When CoTl₃Na₃F₈ in R3̄m is calculated with r²SCAN+U, the ΔEf is -2.37 eV atom⁻¹. We ran r2SCAN meta-GGA on FeLaGe₃ in I4mm (remark: doubtful: it includes the strain energy of another functional's geometry) and found that its ΔEf is -0.44 eV atom⁻¹. When Cu₂Y₁₄P₆S₇ in R3̄m is calculated with r2SCAN meta-GGA, the ΔEf is -1.95 eV atom⁻¹. When Rh₄La₃Si₂ in C2/m is calculated with r2SCAN meta-GGA, the ΔEf is -0.94 eV atom⁻¹. When C₁₀H₁₄N₂O₈P₂Zn₂ in P2₁/c is calculated with r²SCAN+rVV10, the ΔEf is -0.71 eV atom⁻¹. When V₂PbSrLi₂O₈ in P4̄ is calculated with r2SCAN meta-GGA, the ΔEf is -2.54 eV atom⁻¹. We ran HSE06 hybrid DFT on ZnCd₅TeS₃Se₂ in Cm and found that its ΔEf is -0.73 eV atom⁻¹. When GaZnAgF₆ in P3̄1c is calculated with r2SCAN meta-GGA, the ΔEf is -2.41 eV atom⁻¹. We ran r²SCAN+rVV10 on InBiTe in P3̄m1 and found that its ΔEf is -0.27 eV atom⁻¹. We ran r2SCAN meta-GGA on InIr₄Sr₂Sb₃ in P4̄m2 and found that its ΔEf is -0.56 eV atom⁻¹. We ran DFT (PBEsol) on Ir₂ZrY₄Si in I4/mcm and found that its ΔEf is -0.68 eV atom⁻¹. We ran r²SCAN+U on UCrRbO₆ in P2₁/c and found that its ΔEf is -2.61 eV atom⁻¹.